DFT results

[DFT-HSE06] UNa5Se5 (C2/m): calculated minimum direct energy gap = 2.04 eV
[DFT-r2SCAN] TlGaO2 (Ima2): calculated minimum direct energy gap = 2.87 eV, calculated SOC-corrected band gap = 2.55 eV